DFT results

Calculations on ZrUBaS6 in No. 163 with r2SCAN+rVV10 yield a formation energy relative to the convex hull of 104 meV per atom, an E_coh of 5.36 eV/atom, a crystallographic density Dx of 4.33 g/cm³ and a formation enthalpy with spin-orbit coupling of -1.747 eV/atom. With r2SCAN+U+rVV10, we obtain for VI2Br in No. 38 a formation energy relative to the convex hull of 46 meV per atom, a crystallographic density Dx of 4.71 g/cm³ and a formation enthalpy with spin-orbit coupling of -0.689 eV/atom. With DFT (r2SCAN), we obtain for PuGd2O6 in No. 71 a formation energy relative to the convex hull of 37 meV per atom, an E_coh of 6.46 eV/atom, a crystallographic density Dx of 9.40 g/cm³ and a formation enthalpy with spin-orbit coupling of -3.356 eV/atom. With DFT (r2SCAN), we obtain for Ti2ON2 in P1 a formation energy relative to the convex hull of 62 meV per atom, an E_coh of 6.49 eV/atom and a crystallographic density Dx of 4.42 g/cm³.